Within r2SCAN meta-GGA, BaNi<sub>5</sub>Ga<sub>3</sub> (P4/mmm) is found to have a conventional cell volume (Z = 1) of 142.4 Å³.

Cu<sub>2</sub>GeS<sub>2</sub>Se (Imm2) was studied in r2SCAN meta-GGA, where its conventional cell volume equals 231.9 Å³, its number of formula units Z equals 2 and its volume per atom equals 19.32 Å³.

Ba<sub>2</sub>Pt<sub>5</sub>Si (I4mm) was studied in r2SCAN meta-GGA, where its conventional cell volume equals 364.2 Å³ and its number of atoms in the cell equals 16.

BaAu<sub>2</sub>GaGe (F222) was studied in r2SCAN meta-GGA, where its conventional cell volume (20 atoms) equals 463.4 Å³ and its volume per atom equals 23.17 Å³.

MgCdSe<sub>2</sub> (I-42d) was studied in DFT (PBEsol), where its conventional cell volume equals 434.3 Å³ and its number of formula units Z equals 4.

Within r²SCAN+D3(BJ)-ATM, Sc2Rh2TeS (P-4m2) is found to have a conventional cell volume of 112.6 Å³, a number of formula units Z of 1 and a volume per atom of 18.77 Å³.

Within r²SCAN+rVV10, Ruddlesden-Popper Ba<sub>4</sub>Zr<sub>3</sub>S<sub>10</sub> (I4/mmm) is found to have a conventional cell volume (34 atoms) of 890.5 Å³.

Within r2SCAN meta-GGA, Nb<sub>4</sub>WReB<sub>4</sub> (P4/m) is found to have a conventional cell volume (Z = 1) of 121.3 Å³ and a volume per atom of 12.13 Å³.

Within DFT (PBE), Cr<sub>2</sub>SeTe (P-3m1) is found to have a conventional cell volume of 168.8 Å³ and a number of formula units Z of 2.

Pb<sub>2</sub>Ge<sub>3</sub>C (P3m1) was studied in r2SCAN meta-GGA, where its conventional cell volume equals 146.5 Å³ and its number of atoms in the cell equals 6.

ScGaO3 (R32) was studied in DFT (PBEsol), where its conventional cell volume (hexagonal axes) equals 320.4 Å³, its number of atoms in the cell equals 30 and its volume per atom equals 10.68 Å³.

Within r²SCAN+rVV10, Cs2Cu2MgI6 (P21/m) is found to have a conventional cell volume (22 atoms) of 811.1 Å³ and a volume per atom of 36.87 Å³.

SrCd<sub>2</sub>As<sub>2</sub> (P-3m1) was studied in DFT (PBEsol), where its conventional cell volume equals 125.4 Å³ and its number of atoms in the cell equals 5.

GeIBr (Pmn2<sub>1</sub>) was studied in DFT-LDA, where its conventional cell volume (6 atoms) equals 185.8 Å³ and its volume per atom equals 30.96 Å³.

Within vdW-DF2, Ir<sub>3</sub>P<sub>3</sub>I<sub>5</sub>Cl (P31m) is found to have a conventional cell volume (Z = 1) of 337.3 Å³.

Within HSE06+D3, W<sub>5</sub>Te<sub>2</sub>Se<sub>2</sub>S<sub>6</sub> (P-6) is found to have a conventional cell volume (45 atoms) of 857.2 Å³ and a volume per atom of 19.05 Å³.